{"formula": "Ti2Ru3Bi2", "sg": "No. 160", "xc": "HSE06", "frequency of the lowest Γ-point optical mode (negative values denote imaginary frequencies) [cm^-1]": 93.33}
{"formula": "MoCo2", "sg": "Cmcm", "xc": "PBEsol", "frequency of the lowest Γ-point optical mode (negative values denote imaginary frequencies) [cm^-1]": 127.3}
{"formula": "MgCd2ZnO4", "sg": "No. 160", "case": "+3.6% shear deformation between [0001] and [11-20]", "xc": "HSE06", "frequency of the lowest Γ-point optical mode (negative values denote imaginary frequencies) [cm^-1]": 34.23}
{"formula": "YPd", "sg": "No. 63", "xc": "WC", "frequency of the lowest Γ-point optical mode (negative values denote imaginary frequencies) [cm^-1]": 94.11}
{"formula": "La2CuGa", "sg": "No. 25", "xc": "PET-OMat-S (machine-learned potential)", "frequency of the lowest Γ-point optical mode (negative values denote imaginary frequencies) [cm^-1]": 46.85}
{"formula": "In2Al3As2Sb3", "sg": "No. 160", "xc": "LDA", "frequency of the lowest Γ-point optical mode (negative values denote imaginary frequencies) [cm^-1]": 34.40}
{"formula": "LaAgCdSb2", "sg": "No. 156", "case": "pressure: 3 GPa", "xc": "PBEsol", "frequency of the lowest Γ-point optical mode (negative values denote imaginary frequencies) [cm^-1]": 46.32}
{"formula": "BaO3", "sg": "No. 41", "case": "pressure: 2.5 GPa", "xc": "optB88-vdW", "frequency of the lowest Γ-point optical mode (negative values denote imaginary frequencies) [cm^-1]": 31.30}
{"formula": "HgHCl", "sg": "No. 1", "xc": "optB88-vdW", "frequency of the lowest Γ-point optical mode (negative values denote imaginary frequencies) [cm^-1]": 28.64}
{"formula": "Ca4BiTe2I", "sg": "No. 139", "xc": "LDA", "frequency of the lowest Γ-point optical mode (negative values denote imaginary frequencies) [cm^-1]": 51.48}
{"formula": "In5Ga2P5As2", "sg": "No. 160", "xc": "r2SCAN", "frequency of the lowest Γ-point optical mode (negative values denote imaginary frequencies) [cm^-1]": 31.01}
{"formula": "Sc2Co3Ga", "sg": "No. 166", "case": "pressure: 5 GPa", "xc": "PBEsol", "frequency of the lowest Γ-point optical mode (negative values denote imaginary frequencies) [cm^-1]": 109.6}